Simulation summary

Calculations on tetragonal RbMgSb (space group P4/nmm) with DFT (LDA) yield a unit-cell volume (6 atoms) of 189.0 Å³.